{"formula": "Na₃Ca₂TaO₆", "sg": "Fddd, orthorhombic", "xc": "r²SCAN", "effective mass of electrons along the crystallographic a axis [m_0]": 0.83, "electron m* (∥ c) [m_0]": 1.5, "electron effective mass along the b axis [m_0]": 1.9}
{"formula": "Nb₅Mo₄", "sg": "I4/mmm, tetragonal", "xc": "r²SCAN", "imaginary part of the interband dielectric function at 3 eV": 20, "imaginary part of the interband dielectric function at 5 eV": 20}
{"formula": "LaInSe2", "sg": "Amm2", "xc": "mBEEF", "remark": "doubtful: the gap is so narrow that the bands may be inverted", "directionally averaged hole effective mass (harmonic mean) [m_0]": 0.315}
{"formula": "Hf₂TaNbGe₂", "sg": "Immm, orthorhombic", "case": "(001) slab, slab thickness = 7.3 Å", "xc": "r²SCAN", "surface energy per unit area [J/m²]": 1.80}
{"formula": "LaPdGa", "sg": "P-6m2, hexagonal", "case": "neutral H interstitial defect, supercell size: 36 atoms, reference: pure elements", "xc": "r²SCAN", "ΔEf [eV]": -0.31}
{"formula": "Ti₂Ni", "sg": "I4/mmm, tetragonal", "xc": "MS-B86bl", "DOS within ~0.2 eV of EF [states/eV per atom]": 0.740, "mean Fermi velocity ⟨vF⟩ [10⁵ m/s]": 3.619}
{"formula": "ThGaAl", "sg": "P-6m2, hexagonal", "xc": "r²SCAN", "maximum ρλ over the transport axes [×10⁻¹⁶ Ω m²]": 62.7}
{"formula": "ScHfRuGa", "sg": "P4mm", "xc": "r²SCAN", "Vzz at the Sc nucleus [×10²¹ V/m²]": -0.57, "EFG asymmetry (Sc)": 0.00, "modulus of the scandium nuclear quadrupole coupling e²Qq/h [MHz]": 3.03, "highest ν_NQR(Sc) [MHz]": 0.649, "Vzz at the Hf nucleus [×10²¹ V/m²]": 4.08, "EFG asymmetry (Hf)": 0.00}